First-principles data

Task: estimate the r2SCAN+rVV10 result for orthorhombic CrB(111)/cubic GaP(110).
Answer: shortest interfacial contact distance 1.88 angstrom and interface dipole barrier 0.74 eV

Q: What does r2SCAN give for tetragonal RuRh4In5 (P4/mmm)?
A: The real relative permittivity (n² − k²) at 633 nm is 0.54 and the imaginary part of the dielectric function at 633 nm is 17.

Q: What does r2SCAN shifted to the HSE06 gap give for K3TcO5 (P3121)?
A: The real part of the refractive index at 589 nm with the electric field perpendicular to c is 2.05 and the refractive index along the c axis at 589 nm is 2.02.

Task: estimate the r2SCAN+rVV10 with HSE06 band edges result for a film of hexagonal ZnO(11-20) on rhombohedral La4Ti3O12(10-14).
Answer: VBO (ZnO relative to La4Ti3O12) 0.0138 eV and CBO (ZnO relative to La4Ti3O12) -1.96 eV

Q: What does r2SCAN+D3(BJ) give for monoclinic Sc2BiSbS6 (Cm) (with the lattice vectors of Sc2BiSbSe6)?
A: The harmonic average of the effective mass of holes over crystal directions is 0.800 m_e.

Q: What does r2SCAN with spin–orbit coupling give for holes in stillwellite-type CaBPO5?
A: The maximum PF/τ at 300 K is 20 ×10¹⁰ W/(m K² s), the maximum PF/τ at 600 K is 32 ×10¹⁰ W/(m K² s) and the maximum PF/τ at 900 K is 37 ×10¹⁰ W/(m K² s).

Task: estimate the r2SCAN with HSE06 band edges result for C on N's site in ScGa3N4 (Cm) (site 2a at 0.31 0 0.3).
Answer: zero-phonon energy for electron capture at a centre of charge 0 2.22 eV, Franck–Condon relaxation energy on electron trapping by the 0 charge state 0.44 eV, mean phonon energy Eph for capture of an electron by the 0 charge state 58 meV and luminescence band maximum for radiative capture of an electron by the defect with charge 0 1.79 eV

Task: estimate the r2SCAN+rVV10 result for marcasite-type RuAs2 (Pnnm).
Answer: E_f -0.47 eV per atom

Q: What does r2SCAN give for monoclinic Tl2ReF7 (C2/c)?
A: The number of 6s electrons per thallium atom in filled states is 1.9, the barycentre of the filled part of the Tl 6s band referenced to the valence band edge Ev is -3.31 eV, the number of 6p electrons per thallium atom in filled states is 0.4, the barycentre of the filled part of the Tl 6p band referenced to the valence band edge Ev is -4.89 eV, the number of 5d electrons per rhenium atom in filled states is 4.0 and the barycentre of the filled part of the Re 5d band referenced to the valence band edge Ev is -4.90 eV.

Q: What does r2SCAN+SOC give for tetragonal Ba2Au3Al4As (P-4m2)?
A: The atomic volume is 22.6 Å³/atom.

Task: estimate the r2SCAN result for orthorhombic ZnInCrSe4 (Imma).
Answer: absolute value of the nuclear quadrupole coupling constant of indium 52.1 MHz, highest In NQR frequency 8.69 MHz, Vzz(Cr) -1.00 ×10²¹ V/m², quadrupole asymmetry parameter for chromium 0.51, absolute value of the nuclear quadrupole coupling constant of chromium 3.61 MHz and highest Cr NQR frequency 1.88 MHz

Task: estimate the r2SCAN result for hexagonal Eu3Ni13B2 (P6/mmm).
Answer: calculated bandgap energy 0.00 eV

Q: What does r2SCAN+rVV10 give for tetragonal YMo4N5 (P4/mmm)?
A: The net magnetization is 0.00 μB/atom.

Task: estimate the r2SCAN+U result for orthorhombic La4Co3O9 (Pnma).
Answer: calculated density 6.57 g/cc and energy relative to the most stable decomposition products 20 meV atom⁻¹

Task: estimate the r2SCAN+rVV10 result for orthorhombic La37Ga36 (Immm).
Answer: E_f -0.64 eV per atom

Q: What does rVV10 give for triclinic C9H7P3 (P-1) (-1% (001) biaxial strain)?
A: The me* is 1.55 m_e.

Q: What does r2SCAN+U+rVV10 give for trigonal NiSnCl6 (P-31c)?
A: The E_hull is 0.0 meV atom⁻¹, the calculated density is 3.39 g/cc and the formation enthalpy with spin-orbit coupling is -1.104 eV per atom.

Q: What does r2SCAN give for Hf2TaB6 (P6/mmm)?
A: The imaginary part of the interband dielectric function at 3 eV is 14 and the imaginary part of the interband dielectric function at 5 eV is 9.8.

Task: estimate the r2SCAN+U result for Ag2ZnFeF7 weberite (remark: without LO-TO splitting).
Answer: highest optical phonon frequency at Γ 572 cm⁻¹

Task: estimate the r2SCAN result for a substitutionally disordered alloy of Al0.75Sc0.25F3 (R-3c).
Answer: mixing energy 16.4 meV atom⁻¹, ΔH_mix/[x(1 − x)] 0.350 eV per shared site, calculated density 3.16 g/cc and departure of the cell volume from Vegard's law (positive if larger) -2.6 %

Q: What does r2SCAN+rVV10 give for tetragonal NbAs(101)/cubic PmPo(100)?
A: The interface separation energy is 2.00 J m⁻², the shortest interfacial contact distance is 2.80 angstrom and the V_CPD is 2.12 eV.

Task: estimate the r2SCAN result for monoclinic Ca3P2F (C2/c).
Answer: C46 -12.2 GPa

Q: What does r2SCAN give for Na2CrPuSe4 (P2/m)?
A: The minimum chromium–selenium bond distance d_min is 2.66 angstrom, the minimum plutonium–selenium bond distance d_min is 2.86 angstrom and the minimum sodium–selenium bond distance d_min is 2.92 angstrom.

Task: estimate the r2SCAN+rVV10 result for Co substituting for Si (next to 2 Si and 6 Zr) in ZrSi2 (C2/c) (1 in 20).
Answer: substitution energy E_sub 1.09 eV